DFT results

Q: What does optB88-vdW give for a trigonal Ni$_2$CoFe(11-20) slab in No. 164 (d$_{slab}$ = 4.9 Å)?
A: The net magnetization is 1.5 μB per atom.

Task: estimate the r2SCAN result for the (100) surface of Gd2Au2Sn in P4/mbm (ending in Au over Gd).
Answer: electron work function 3.8 eV